PET-OMAD-S (machine-learned potential) gives VMoSi2 (space group #25) an E_form of -0.3 eV per atom. LDA predicts that In2GaAlP3Bi (space group #8) (remark: doubtful: it includes the strain energy of another functional's geometry) has an E_form of -0.2 eV per atom. HSE gives BaAl2TiO6 (space group #148) an E_form of -3.2 eV per atom. GGA-PBEsol gives SrCaCu4O6 (space group #25) an E_form of -1.4 eV per atom. r²SCAN gives Ca2MgSbO6 (space group #14) an E_form of -2.5 eV per atom. r²SCAN+rVV10 gives lithium aluminum iodide (space group #82) an E_form of -1.0 eV per atom. r²SCAN predicts that a randomly substituted solid solution of Hf0.75Mn0.25B2 (space group #191) has an E_form of -0.8 eV per atom. r²SCAN predicts that MnAl6Si2 (space group #189) has an E_form of 0.0 eV per atom. r²SCAN predicts that RbTiSbO4 (space group #11) has an E_form of -2.3 eV per atom. r²SCAN predicts that ScInS3 (space group #141) has an E_form of -1.5 eV per atom. vdW-DF2 predicts that Tl2Pd3Se4 (space group #69) (remark: doubtful: it includes the strain energy of another functional's geometry) has an E_form of -0.3 eV per atom. r²SCAN+rVV10 predicts that Rb3PbCe2S6 (space group #12) has an E_form of -1.8 eV per atom. r²SCAN+D4 gives boron monoselenide (space group #166) an E_form of -0.2 eV per atom. r²SCAN+rVV10 predicts that aluminium monotelluride (space group #164) has an E_form of -0.4 eV per atom. r²SCAN+rVV10 gives TlInPaCl6 (space group #163) an E_form of -1.7 eV per atom. r²SCAN gives Pd6GaSe2 (space group #107) an E_form of -0.4 eV per atom.